Simulation summary

compound	space group	case	theory	remark	mean density of states in a window of roughly ±0.4 eV centred on E_F [states/eV per atom]
Ca2Pt3InGa4	P-4m2, #115	neutral Pt_Ga (site 1 of 3), 30-atom cell	HSE06 hybrid DFT	-	0.369
YZr11Ti12Ir12	Cm, #8	-	r2SCAN+D3(BJ)	-	0.723
CaCuIn2	Cmcm, #63	Sr_Ca, 1 in 8	r2SCAN+SOC	-	0.315
Ba6Pt2PdAu	R3	-	DFT (PBEsol)	-	0.597
Y6In2O	Fm-3m, #225	-	HSEsol	-	0.750
Ti4Se5Te3	P3m1	-	rVV10	-	0.692
HfTiGa2	P4/mmm, #123	Sc_Hf, 1 in 8	DFT (PBEsol)	-	0.701
WAlO4	Immm, #71	at 15 GPa	r2SCAN meta-GGA	doubtful: the cells may differ in a second way, such as a distortion that only some of them made, so their differences needn't come from the stated change	0.470